Calculated properties

PBE+D3(BJ) gives wurtzite AlN (P63mc, No. 186) a volume of the unit cell (4 atoms) of 41.60 Å³ and a volume per atom of 10.40 Å³.